Crystal  Symmetry  Functional  Birefringence at 589 nm (if below the direct band gap)  Refractive index at 589 nm (for photon energies below the direct gap)
monoclinic Ag2Mo2O7  P21/c  r2SCAN with independent particles and HSE06's gap, at 589 nm  0.045  2.48
ReBa₃N₄F  I4/mcm, tetragonal  r2SCAN with independent particles and HSE06's gap, at 589 nm  0.116  2.43
SrTi2SnO6  R3m  r2SCAN with independent particles and HSE06's gap, at 589 nm  0.173  2.51
gallium(III) arsenate (GaAsO₄)  P2₁/c, monoclinic  r2SCAN+rVV10 with independent particles and HSE06's gap, at 589 nm  0.066  2.00